Simulation summary

compound, space group, system, functional, remark, result
NaSr2Ta3O9, "P-3m1, No. 164", "neutral Na antisite on the Ta site (NaTa) (site 1 of 2), 45-atom supercell", GGA-PBEsol, "doubtful: the average over energy may be far from the value at the Fermi level itself, and can even change the other way", density of states within about 0.4 eV of the Fermi level 0.126 states/eV per atom
Cu3Bi, "R-3m, No. 166", -, OFR2, -, density of states within about 0.4 eV of the Fermi level 0.337 states/eV per atom
Ag4Zn, "C2/m, No. 12", "In-for-Zn substitution (InZn), 1 out of 7", r2SCAN+SOC, -, density of states within about 0.4 eV of the Fermi level 0.252 states/eV per atom
In3GaP2Sb2, R3m, "Zn substituting for Ga, 1 in 4", HSE, -, density of states within about 0.4 eV of the Fermi level 0.107 states/eV per atom
Mg14ZrNi, "P-6m2, No. 187", "neutral Mg vacancy defect (VMg) (next to 12 Mg), 32-atom supercell", r²SCAN, -, density of states within about 0.4 eV of the Fermi level 0.512 states/eV per atom
HfNi4Au, F-43m, "Pd substituting for Ni, 1 in 16", r2SCAN+rVV10, -, density of states within about 0.4 eV of the Fermi level 0.655 states/eV per atom
CaPdAu, "C2/m, No. 12", -, HISS, -, density of states within about 0.4 eV of the Fermi level 0.267 states/eV per atom
Ca4RhPd3, "P4/mmm, No. 123", "neutral Pd antisite on the Rh site (PdRh), 32-atom supercell", GGA-PBEsol, -, density of states within about 0.4 eV of the Fermi level 0.396 states/eV per atom
WC-type tantalum(III) nitride, -, "H-for-N substitution (HN), 12.5% H substitution", HSE12, -, density of states within about 0.4 eV of the Fermi level 0.240 states/eV per atom
MnCo5Ga6, "Immm, No. 71", -, r²SCAN, -, density of states within about 0.4 eV of the Fermi level 0.454 states/eV per atom; spin polarisation near the Fermi level 1.36 %; largest spin moment on one atom 3.391 μB
Nb6Cr5Ni, "Immm, No. 71", -, LDA, -, density of states within about 0.4 eV of the Fermi level 0.970 states/eV per atom
IrNiGe2Si2, "R-3m, No. 166", "neutral Ir vacancy defect (VIr), 24-atom supercell", LDA, -, density of states within about 0.4 eV of the Fermi level 0.348 states/eV per atom
MoSi3C4, Pmm2, "Ga substituting for Si (site 2 of 2), 8.33% Ga", HSE, -, density of states within about 0.4 eV of the Fermi level 0.189 states/eV per atom
HfTi4Al2C3, "R3m, No. 160", "Zr-for-Hf substitution (ZrHf), 1 out of 4", GGA-PBEsol, -, density of states within about 0.4 eV of the Fermi level 0.359 states/eV per atom
YZrZn2, P4/mmm, -, BLYP, -, density of states within about 0.4 eV of the Fermi level 0.860 states/eV per atom
Ta2MoSi2C5, "P3m1, No. 156", "P3m1 ordered phase, 0% dissimilar pairs", rMS-RPBEl, -, density of states within about 0.4 eV of the Fermi level 0.357 states/eV per atom
CaTi2Ir3, "P4/mmm, No. 123", -, r²SCAN, doubtful, density of states within about 0.4 eV of the Fermi level 0.499 states/eV per atom
ZnC, P63/mmc, "Ga substituting for Zn, 6.25% Ga", OFR2, -, density of states within about 0.4 eV of the Fermi level 0.138 states/eV per atom
La4GeAsSe2, "Imma, No. 74", "Imma ordered phase, 62% dissimilar pairs", vdW-DF-cx, -, density of states within about 0.4 eV of the Fermi level 0.327 states/eV per atom
Au6AgIn3, "P21/m, No. 11", -, BEEF-vdW, -, density of states within about 0.4 eV of the Fermi level 0.311 states/eV per atom
L12 PdCu3, -, "Ta-for-Cu substitution (TaCu), 1 out of 24", HSE, -, density of states within about 0.4 eV of the Fermi level 0.203 states/eV per atom
ZnZrRh, P4/nmm, -, HSEsol, -, density of states within about 0.4 eV of the Fermi level 0.424 states/eV per atom
ScCo3B2, "P6/mmm, No. 191", "Mg-for-Sc substitution (MgSc), 1 out of 6", r²SCAN, -, density of states within about 0.4 eV of the Fermi level 0.556 states/eV per atom
Zr2TiCo2Si3, "Cmc21, No. 36", -, GGA-PBEsol, -, density of states within about 0.4 eV of the Fermi level 0.782 states/eV per atom; energy of mixing from Zr3Co2Si3 and Ti3Co2Si3 in the Cmcm structure 11.96 meV/atom